We ran r²SCAN+U+rVV10 on lithiophorite (LiMn3Al2O12H6) and found that its in-plane conduction-band effective mass is 2.1 m0, its n-type DOS effective mass is 3.9 m0, its N_c at 300 K is 2e+20 cm^-3, its energy offset of the next same-spin conduction band is 0.12 eV, its hole effective mass is 25 m0 and its in-plane m_h* is 17 m0.

We ran r²SCAN+rVV10 on ZrAgBr6 (space group C2/m, No. 12) and found that its in-plane conduction-band effective mass is 2.1 m0, its n-type DOS effective mass is 5.1 m0, its N_c at 300 K is 2.9e+20 cm^-3, its energy offset of the next same-spin conduction band is 2.04 eV, its hole effective mass is 2.0 m0 and its in-plane m_h* is 1.6 m0.

When AuPS2 (space group Pm, No. 6) is calculated with r²SCAN+rVV10, the in-plane conduction-band effective mass is 0.28 m0, the n-type DOS effective mass is 0.80 m0, the N_c at 300 K is 1.8e+19 cm^-3, the energy distance from the lowest conduction band to the next is 1.60 eV, the hole effective mass is 0.88 m0 and the in-plane m_h* is 0.59 m0.

We ran r²SCAN+rVV10 on NaClF6 (space group C2/m, No. 12) and found that its in-plane conduction-band effective mass is 2.7 m0, its n-type DOS effective mass is 5.8 m0, its N_c at 300 K is 3.5e+20 cm^-3, its energy distance from the lowest conduction band to the next is 0.20 eV, its hole effective mass is 2.7 m0 and its in-plane m_h* is 2.9 m0.

We ran r²SCAN+rVV10 on As2OS2 (space group P-1) and found that its in-plane conduction-band effective mass is 3.2 m0, its n-type DOS effective mass is 1.6 m0, its N_c at 300 K is 5.2e+19 cm^-3, its energy distance from the lowest conduction band to the next is 0.61 eV, its hole effective mass is 1.7 m0 and its in-plane m_h* is 2.0 m0.

When BiLiO2 (space group Ibam, No. 72) is calculated with r²SCAN+rVV10, the in-plane conduction-band effective mass is 0.22 m0, the n-type DOS effective mass is 1.6 m0, the N_c at 300 K is 5.2e+19 cm^-3, the energy distance from the lowest conduction band to the next is 0.01 eV, the hole effective mass is 1.1 m0 and the in-plane m_h* is 0.73 m0.

We ran r²SCAN+U+rVV10 on Fe2BiSi2O9 (space group P1, No. 1) and found that its in-plane conduction-band effective mass is 6.1 m0, its n-type DOS effective mass is 5.3 m0, its N_c at 300 K is 3e+20 cm^-3, its energy offset of the next same-spin conduction band is 1.73 eV, its opposite-spin CB edge relative to the overall CB minimum is 1.28 eV and its hole effective mass is 9.3 m0.